Calculated properties

Rb3Li2AgF9 (space group P-3m1) by DFT (r2SCAN) => theoretical band gap of the insulating spin channel 0.84 eV
Pu2CaRb3S6 (space group C2/m, #12) by r2SCAN+rVV10 => theoretical band gap of the insulating spin channel 3.22 eV
IrMgCl6 (space group C2, #5) by r2SCAN+rVV10 => theoretical band gap of the insulating spin channel 2.61 eV
AlIrCrTi (space group F-43m, #216) by DFT (r2SCAN) => theoretical band gap of the insulating spin channel 0.51 eV